First-principles data

Crystal; Space group; Theory; Remark; K/G; Speed of longitudinal sound waves [km s⁻¹]; Shear-wave speed cs [km s⁻¹]; Debye-averaged speed of sound [km s⁻¹]; Debye temperature [K]; κ_min [W/m·K]
rhombohedral Ir₄ZnAl₃ intermetallic; R-3m; r²SCAN; metallic, and in good metals electrons carry most of the heat; 1.85; 5.49; 3.08; 3.43; 430; 1.1
triclinic manganese indium fluoride (MnInF₃); P-1; r2SCAN+U+rVV10; -; 3.26; 3.33; 1.55; 1.75; 207; 0.56
hexagonal palladium tin telluride (Pd₂SnTe); P-6m2; r²SCAN; metallic, and in good metals electrons carry most of the heat; 3.32; 4.06; 1.88; 2.12; 229; 0.57
monoclinic tin tantalum selenide (Sn₂TaSe₆); C2/m; r2SCAN+rVV10; metallic, and in good metals electrons carry most of the heat; 1.74; 2.99; 1.70; 1.89; 190; 0.41
RhPdSi; F-43m; r²SCAN; metallic, and in good metals electrons carry most of the heat; 3.01; 5.74; 2.75; 3.10; 376; 1.0
AlCrAsO6; P-31c; r2SCAN+U; -; 1.57; 8.95; 5.25; 5.82; 830; 2.5
CeScSi-type TbTiGe; -; r²SCAN; metallic, and in good metals electrons carry most of the heat; 1.54; 4.81; 2.84; 3.14; 338; 0.76
ZrTaPt4; C2/m; r²SCAN; metallic, and in good metals electrons carry most of the heat; 2.81; 4.39; 2.16; 2.42; 282; 0.74
orthorhombic NiPd₆Ga₂ intermetallic; Fmmm; r²SCAN; metallic, and in good metals electrons carry most of the heat; 3.12; 4.72; 2.24; 2.52; 309; 0.87
orthorhombic magnesium selenide (MgSe); Pmmn; r2SCAN+rVV10; -; 2.58; 3.94; 1.99; 2.23; 219; 0.48
Ba4ZnGa; P4/mmm; r2SCAN+rVV10; metallic, and in good metals electrons carry most of the heat; 1.59; 2.59; 1.51; 1.68; 143; 0.26
hexagonal magnesium molybdenum boride (MgMoB₄); P6/mmm; r²SCAN; metallic, and in good metals electrons carry most of the heat; 1.12; 9.68; 6.18; 6.79; 970; 2.8
monoclinic cobalt manganese selenide (Co₂MnSe₆); C2/m; r2SCAN+rVV10; metallic, and in good metals electrons carry most of the heat; 2.68; 3.39; 1.69; 1.90; 211; 0.52
ScCu3Zn2; P63/mmc; r²SCAN; metallic, and in good metals electrons carry most of the heat; 3.02; 4.80; 2.30; 2.58; 318; 0.89
orthorhombic Pd₃PtIn₂ intermetallic; Cmmm; r²SCAN; metallic, and in good metals electrons carry most of the heat; 3.49; 4.16; 1.89; 2.13; 249; 0.68
monoclinic Sc₃MnGa₃ intermetallic; C2/m; r²SCAN; metallic, and in good metals electrons carry most of the heat; 1.57; 5.58; 3.27; 3.63; 404; 0.94